{"compound": "CsSb2O4(PO4)", "space_group": "C2/m, monoclinic", "method": "r²SCAN", "∂Eg/∂p [meV/GPa]": 124, "calculated volume deformation potential of the band gap aV [eV]": -10.4, "calculated volume deformation potential of the minimum direct band gap [eV]": -10.6, "bulk modulus of elasticity [GPa]": 83.8}
{"compound": "NiCoGeO4", "space_group": "Imma", "method": "r2SCAN+U", "∂Eg/∂p [meV/GPa]": 18.8, "calculated volume deformation potential of the band gap aV [eV]": -3.79, "calculated volume deformation potential of the minimum direct band gap [eV]": -3.79, "volume scaling exponent of the magnetic moment": 0.04, "bulk modulus of elasticity [GPa]": 202}
{"compound": "PbYCuS3", "space_group": "Pnma, orthorhombic", "method": "r²SCAN", "∂Eg/∂p [meV/GPa]": -20.7, "calculated volume deformation potential of the band gap aV [eV]": 1.24, "calculated volume deformation potential of the minimum direct band gap [eV]": 1.19, "bulk modulus of elasticity [GPa]": 59.7}
{"compound": "CaBi2O4", "space_group": "C2/m, monoclinic", "method": "r2SCAN+rVV10", "∂Eg/∂p [meV/GPa]": -15.9, "calculated volume deformation potential of the band gap aV [eV]": 0.82, "bulk modulus of elasticity [GPa]": 51.4}
{"compound": "AgBi2CuO2S2", "space_group": "P-4m2", "method": "r²SCAN", "∂Eg/∂p [meV/GPa]": 32.2, "calculated volume deformation potential of the band gap aV [eV]": -2.85, "calculated volume deformation potential of the minimum direct band gap [eV]": -4.59, "bulk modulus of elasticity [GPa]": 88.5}
{"compound": "Cs3Mo2Br9", "space_group": "P63/mmc, hexagonal", "method": "r2SCAN+U+rVV10", "∂Eg/∂p [meV/GPa]": -74.8, "calculated volume deformation potential of the band gap aV [eV]": 1.15, "calculated volume deformation potential of the minimum direct band gap [eV]": 1.15, "volume scaling exponent of the magnetic moment": 0.09, "bulk modulus of elasticity [GPa]": 15.3}
{"compound": "AgSnAsTe3", "space_group": "P21/m", "method": "r2SCAN+rVV10", "∂Eg/∂p [meV/GPa]": -7.8, "calculated volume deformation potential of the band gap aV [eV]": 0.22, "bulk modulus of elasticity [GPa]": 28.1}
{"compound": "BaCa2MgTe4", "space_group": "Cmcm, orthorhombic", "method": "r2SCAN+rVV10", "∂Eg/∂p [meV/GPa]": -64.7, "calculated volume deformation potential of the band gap aV [eV]": 2.30, "calculated volume deformation potential of the minimum direct band gap [eV]": 1.87, "bulk modulus of elasticity [GPa]": 35.5}
{"compound": "Ba3VO5", "space_group": "P4/ncc", "method": "r2SCAN+U", "∂Eg/∂p [meV/GPa]": -12.1, "calculated volume deformation potential of the band gap aV [eV]": 0.77, "calculated volume deformation potential of the minimum direct band gap [eV]": 0.78, "volume scaling exponent of the magnetic moment": 0.07, "bulk modulus of elasticity [GPa]": 63.9}
{"compound": "Ca10Al6Ge9", "space_group": "R-3m, rhombohedral", "method": "r²SCAN", "∂Eg/∂p [meV/GPa]": -1.9, "calculated volume deformation potential of the band gap aV [eV]": 0.10, "calculated volume deformation potential of the minimum direct band gap [eV]": -0.66, "bulk modulus of elasticity [GPa]": 52.6}
{"compound": "TlOsBr6", "space_group": "C2/c, monoclinic", "method": "r2SCAN+rVV10", "∂Eg/∂p [meV/GPa]": -173, "calculated volume deformation potential of the band gap aV [eV]": 2.42, "calculated volume deformation potential of the minimum direct band gap [eV]": 2.42, "volume scaling exponent of the magnetic moment": 0.49, "bulk modulus of elasticity [GPa]": 14.0}
{"compound": "Bi3NbO7", "space_group": "C2221, orthorhombic", "method": "r²SCAN", "∂Eg/∂p [meV/GPa]": -17.6, "calculated volume deformation potential of the band gap aV [eV]": 2.08, "calculated volume deformation potential of the minimum direct band gap [eV]": 0.83, "bulk modulus of elasticity [GPa]": 118}